Simulation summary

## trigonal Ba₂PbS₃ (#164), P3m1-type order, 17% pairs of dissimilar atoms
PET-OMat-S (machine-learned potential) results
energy relative to the P-3m1 order with 33% unlike pairs: 0.562 meV/atom